DFT results

crystal & symmetry & method & conventional cell volume [Å³] & number of atoms in the cell \\
\hline
CsInMo2O8 & No. 164 & hybrid DFT (HSE06) & 248.0 & 12 \\